Computed values

According to DFT-HSE06, a F monovacancy (V_F) in lithium calcium thulium fluoride LiCaTmF₆ [P4₂nm, tetragonal] (Wyck. 4c, x/a = 0.2, y/b = 0.2, z/c = 0.51) (remark: further charges may be stable; 4f levels left out) has a transition level above valence band (+1/0) of 7.67 eV, a transition level below conduction band (+1/0) of 1.58 eV, a transition level above valence band (0/-1) of 8.43 eV and a transition level below conduction band (0/-1) of 0.82 eV. At the DFT-r2SCAN level, Sr₄NF₅ [Immm, orthorhombic] (temperature: 300 K) shows a cubic forces at classical thermal displacements percent of harmonic of 21, a four phonon percent of heat carrying phonons scattering of 11 and a tunnelling percent of conductivity of 9.